{"compound": "Ta2NbAsB2", "space_group": "Amm2", "method": "DFT (PBEsol)", "conventional cell volume (12 atoms) [Å³]": 168.8, "volume per atom [Å³]": 14.07}
{"compound": "LaN₃NbZr", "space_group": "P2₁/m, #11", "method": "DFT (PBEsol)", "cell volume V [Å³]": 157.0, "number of formula units Z": 2}
{"compound": "sphalerite zinc telluride", "method": "DFT (PBE)", "unit cell volume [Å³]": 239.4, "number of atoms in the cell": 8}
{"compound": "PPt₃Sr", "space_group": "P4mm, #99", "method": "DFT (r2SCAN)", "volume of the conventional unit cell (5 atoms) [Å³]": 91.70}
{"compound": "LaGe (lanthanum monogermanide)", "space_group": "Pnma, #62", "method": "DFT (r2SCAN)", "volume of the unit cell (8 atoms) [Å³]": 215.6}
{"compound": "CaO₄Y₂", "space_group": "Cmcm, #63", "method": "DFT (PBEsol)", "volume of the unit cell [Å³]": 387.6, "number of formula units Z": 4}
{"compound": "Br₂Cl₂Li₂Mg", "space_group": "Cmmm, #65", "method": "SevenNet-0+D3(BJ) (machine-learned potential)", "volume of the conventional unit cell [Å³]": 283.6, "number of atoms in the cell": 14, "volume per atom [Å³]": 20.26}
{"compound": "GaIn₄P₂Sb₃", "space_group": "R3m, #160", "method": "DFT (PBEsol)", "volume of the conventional unit cell (hexagonal axes) [Å³]": 886.4, "number of formula units Z": 3}
{"compound": "AlNi₆Zr₂", "space_group": "P3̄m1, #164", "method": "DFT (r2SCAN)", "unit cell volume (9 atoms) [Å³]": 119.7}
{"compound": "CGe₄Si₄Sn", "space_group": "R3m, #160", "method": "GFN1-xTB (tight binding)", "unit cell volume (hexagonal axes) [Å³]": 633.5, "number of atoms in the cell": 30}
{"compound": "Na2AuSb", "space_group": "Cmcm", "method": "DFT (r2SCAN)", "volume of the conventional unit cell (Z = 4) [Å³]": 410.9, "volume per atom [Å³]": 25.68}
{"compound": "NbNiTi", "space_group": "Ima2, #46", "method": "vdW-DF3-opt2", "conventional cell volume [Å³]": 178.8, "number of formula units Z": 4}